Calculated properties

At the HLE17 level, PbSnSeTe in P63mc shows a calculated band gap of 1.12 eV. According to r2SCAN meta-GGA, HfZrV4 in F222 has a second-order elastic constant C11 of 186 GPa, a second-order elastic constant C12 of 100 GPa, a second-order elastic constant C13 of 100 GPa, a second-order elastic constant C22 of 170 GPa, a second-order elastic constant C23 of 58.2 GPa and a second-order elastic constant C33 of 169 GPa. According to r2SCAN+rVV10, a film of ScPd3(110) [Pm-3m] on MgAl2O4(110) [Fd-3m] has a smallest cross-interface atomic separation of 1.99 Å. According to r2SCAN meta-GGA, Pd9Au2Sb in P4/mmm has an absorptive part of the interband relative permittivity at 3 eV of 11 and an absorptive part of the interband relative permittivity at 5 eV of 5.3. According to r2SCAN meta-GGA, SrYIn in P4/nmm has a DOS at EF of 0.46 per eV per atom. According to r2SCAN meta-GGA, In5Se in P4/mmm has a B0 of 34 GPa. At the r2SCAN+rVV10 level, ordered AgInSe0.5S1.5 in C2 (at 300 K) shows a phonon thermal conductivity of 0.52 W/m-K, an isotope-pure lattice thermal conductivity (LTC) of 0.52 W/m-K, a lattice contribution to the thermal conductivity with 100 nm grains of 0.47 W/m-K, a lattice contribution to the thermal diffusivity of 0.34 mm²/s, a CV/V of 1.55 MJ/(m³ K) and a mode-heat-capacity-weighted average anharmonic linewidth as a percentage of frequency of 4.8. According to r2SCAN meta-GGA, ordered Zn0.5Hg0.5Ba2CuO4 in I4/mmm has a calculated band gap of 0.00 eV.